Computed values

crystal & space group & case & method & remark & calculated E$_{gap}$ [eV] & experiment \\
\hline
Li$_7$Ti$_{11}$O$_{24}$ & C2/m, no. 12 & - & r²SCAN & - & 0.00 & - \\
SrAs$_4$O$_6$Br$_2$ & I4/mmm, no. 139 & - & HSE06+D3(BJ) & doubtful & 0.54 & - \\
TiFe$_4$In & F$\bar{4}$3m, no. 216 & - & PBEsol+DMFT & - & 0.00 & - \\
RbInO$_2$ & R$\bar{3}$m, no. 166 & - & r2SCAN+rVV10 & - & 2.81 & - \\
Rb2NaMnF6 & I4/mmm & - & GW (G0W0@r2SCAN) & - & 4.84 & - \\
Ni$_2$InSn & Pmm2, no. 25 & - & r²SCAN & - & 0.00 & - \\
CuMg14MnO16 & P4/mmm & - & HSE & - & 0.00 & - \\
CaVO$_2$ & R$\bar{3}$m, no. 166 & - & HSE & - & 3.30 & - \\
LiBe$_2$AlTe$_4$ & I$\bar{4}$2m, no. 121 & - & r2SCAN+rVV10 & - & 2.45 & - \\
(100) YRh$_2$B$_2$C surface & I4/mmm, no. 139 & 3.7 Å slab & GGA-PBEsol & - & 0.00 & - \\
CoPd & P21/m & - & GGA-PBEsol & - & 0.00 & Pd0.5Co0.5 (alloy): band gap 0 eV (metallic, no gap) \\
Mn6SiPo4 & I4/mmm & - & HSE & - & 0.90 & - \\
Bi$_2$Sn$_3$S$_6$ & C2/m, no. 12 & - & HSE & - & 0.47 & - \\
HfCr$_2$ & Fd$\bar{3}$m, no. 227 & - & HISS & - & 0.00 & - \\
montroydite (HgO) & - & -0.8% [010] uniaxial strain & HSE06+D3(BJ) & - & 2.19 & unstrained HgO (montroydite, Pnma): band gap 1.9 eV \\
K$_{23}$Bi$_9$O$_{24}$ & Cm, no. 8 & - & HSE & - & 2.03 & - \\
TiPdRhGa & I-4m2 & - & HSE & - & 0.00 & - \\
Sc$_3$IrO$_7$ & C222$_1$, no. 20 & - & HSE & - & 1.61 & - \\
ZnBe$_4$S$_5$ & Cmc2$_1$, no. 36 & - & r²SCAN & - & 4.21 & - \\
V8CrMn & C2/m & - & r²SCAN & - & 0.00 & - \\
CsTl2NbTe4 & I-42m & - & DD-r2SCANH & - & 2.50 & - \\
Sn$_5$S$_6$ & C2/m, no. 12 & - & HSE & - & 0.00 & - \\
TiWPtSi$_3$ & Amm2, no. 38 & - & vdW-DF3-opt1 & - & 0.00 & - \\
Ca$_2$PdAu$_3$Cd$_2$ & P3m1, no. 156 & - & GGA-PBEsol & - & 0.00 & - \\
Al$_2$NP & Pmn2$_1$, no. 31 & ε$_{biax}$ = +1.5% in the (001) plane & r2SCAN0 & - & 1.98 & - \\
TiCu4Al3 & I4/mmm & - & GGA-PBEsol & - & 0.00 & - \\
TiNiCuAl & F$\bar{4}$3m, no. 216 & - & SCAN+rVV10 & - & 0.00 & - \\
BaCa$_3$Ge$_4$O$_{12}$ & Pm, no. 6 & - & HSE & - & 3.02 & - \\
Cs$_4$CoO$_4$ & I$\bar{4}$2m, no. 121 & - & HSE & - & 3.29 & - \\
Zn3WO6 & R3 & - & r2SCAN+rVV10 & - & 2.91 & - \\
C$_4$H$_{11}$NO$_2$Te & Pmn2$_1$, no. 31 & pressure: 1.5 GPa & HSE06+D3(BJ) & - & 3.90 & - \\
Ca$_5$(BO$_3$)$_3$F & Cm, no. 8 & - & HSE06+D3 & - & 6.15 & - \\